Within DFT-PBEsol, Al₂CaAs₂ [#166] is found to have a lowest zone-center optical phonon frequency (negative if imaginary) of 88.04 cm-1. Within DFT-PBEsol, CuMo₄GeC₂ [#187] is found to have a lowest zone-center optical phonon frequency (negative if imaginary) of 74.16 cm-1.